{"formula": "orthorhombic Ni2Pd7", "sg": "Fmmm", "xc": "r2SCAN+rVV10", "volume of the conventional unit cell (36 atoms) [Å³]": 501.5}
{"formula": "monoclinic Sb2O5", "sg": "C2/c", "xc": "DFT (r2SCAN)", "unit cell volume [Å³]": 411.0, "number of formula units Z": 4}
{"formula": "tetragonal VCu2Au", "sg": "P4/mmm", "xc": "DFT (r2SCAN)", "unit cell volume (4 atoms) [Å³]": 56.56}
{"formula": "cubic CdFeCr4S8", "sg": "F-43m", "xc": "DFT-PBEsol", "remark": "not the ground state", "cell volume V [Å³]": 1001, "number of formula units Z": 4, "volume per atom [Å³]": 17.88}
{"formula": "AgCd2InS4", "sg": "I-42m", "xc": "r2SCAN+D3(BJ)", "cell volume [Å³]": 393.9, "number of formula units Z": 2}
{"formula": "cubic TiMnNiAl", "sg": "F-43m", "xc": "DFT (LDA)", "cell volume [Å³]": 190.6, "number of atoms in the cell": 16, "volume per atom [Å³]": 11.91}
{"formula": "orthorhombic Ti2TaN3", "sg": "Immm", "xc": "AM05", "conventional cell volume [Å³]": 116.7, "number of formula units Z": 2}
{"formula": "HfTiTe4", "sg": "C2/m", "xc": "rVV10", "volume of the unit cell [Å³]": 1425, "number of atoms in the cell": 48, "volume per atom [Å³]": 29.69}
{"formula": "orthorhombic Ba2Ag5Zn5", "sg": "Pmmm", "xc": "DFT (r2SCAN)", "conventional cell volume (Z = 1) [Å³]": 256.1}
{"formula": "beta-Ga2O3", "sg": "C2/m", "xc": "DFT (LDA)", "unit cell volume (Z = 4) [Å³]": 203.7, "volume per atom [Å³]": 10.19}
{"formula": "trigonal HfMoSe3Te", "sg": "P3m1", "xc": "rVV10", "unit cell volume (6 atoms) [Å³]": 148.1, "volume per atom [Å³]": 24.68}
{"formula": "trigonal PbZn5Se3Te3", "sg": "P3m1", "xc": "PBE+U", "cell volume (Z = 1) [Å³]": 337.4, "volume per atom [Å³]": 28.11}
{"formula": "cubic Cs2FeAuF6", "sg": "Fm-3m", "xc": "r2SCAN+U", "volume of the unit cell [Å³]": 706.0, "number of formula units Z": 4}
{"formula": "monoclinic SnGe2Si", "sg": "Cm", "xc": "DFT-PBE", "unit cell volume [Å³]": 412.7, "number of formula units Z": 4}
{"formula": "tetragonal BaCaTi2O6", "sg": "P4mm", "xc": "rigid-ion Morse (force field)", "remark": "doubtful", "unit-cell volume [Å³]": 121.1, "number of formula units Z": 1}
{"formula": "orthorhombic SiB2O5", "sg": "Pna21", "xc": "DFT (r2SCAN)", "unit-cell volume (Z = 4) [Å³]": 391.4}